[r²SCAN] Na2Ir(HF2)F4 in C2/m: volume of the conventional unit cell = 244.0 Å³, number of formula units Z = 2
[r²SCAN] Ca2PbUO6 in R3: unit cell volume (hexagonal axes, Z = 3) = 471.0 Å³